{"compound": "monoclinic Ga₂InAl₂As₅", "space_group": "Cm, monoclinic", "system": "-2.4% (010) biaxial strain", "method": "PET-OMAD-S+D3(BJ) (machine-learned potential)", "min. optical phonon freq. at Γ (imag. as negative) [cm^-1]": 43.88}
{"compound": "tetragonal GaAg₅Br₈", "space_group": "I4̄m2, tetragonal", "method": "r²SCAN+SOC", "spin splitting of the valence band [meV]": 48, "spin-splitting energy ΔE (CB) [meV]": 0.00}